Computed values

Compound  Symmetry  Theory  E_above_hull [meV atom⁻¹]  Energy of cohesion [eV/atom]  DOS(E_F) [per eV per atom]  Unrenormalised electronic heat capacity coefficient [mJ/(mol K²)]  ρ [g/cm^3]
CsTc(PO4)2  R-3  r²SCAN  25  5.19  0.17  4.8  3.71